Crystal & Space group & Functional & Result \\
\hline
KHClI & Pm & PBEsol & calculated minimum direct energy gap 4.052 eV \\
La₄CN & P2/m & r²SCAN+rVV10 & stiffness matrix element C44 2.6 GPa; stiffness matrix element C55 4.0 GPa; stiffness matrix element C66 30.4 GPa; stiffness matrix element C15 -1.3 GPa; stiffness matrix element C25 -2.9 GPa; stiffness matrix element C35 -1.4 GPa \\